Calculated properties

According to r2SCAN+rVV10, CsHBrCl in Ima2 has a formation energy from the elements of -1.36 eV/atom.
According to DFT (r2SCAN), calcium platinum silicide (Ca2Pt3Si) in R-3m has a formation energy from the elements of -1.06 eV/atom.